Compound & Symmetry & System & lab value & Theory & Remark & Result \\
\hline
AlICl4 & #15 & - & - & r²SCAN+D4 & - & enthalpy of formation -1.25 eV per atom \\
alpha-BiFeO$_3$ & - & - & BiFeO3 (perovskite): saturation moment per atom = 0.01 μB (in a saturating field, 5 K, weak ferromagnetism of canted antiferromagnet, epitaxial film, SQUID magnetometry) & DFT (r2SCAN) & not the ground state & net magnetic moment μ 1.00 μB/atom \\
ferroelectric P$_2$S$_6$Sn$_2$ & - & - & - & DFT (r2SCAN) & without LO-TO splitting & maximum zone-center phonon frequency (no LO-TO splitting) 609 cm-1 \\
Mg$_3$O$_7$Zn$_4$ & R3m & neutral V$_{\mathrm{Mg}}$ center (site 2 of 3), calculated in a cell of 42 atoms & - & DFT (PBEsol) & - & mean outward relaxation of the nearest neighbours around the defect 0.287 Å; largest displacement of a host atom 0.322 Å \\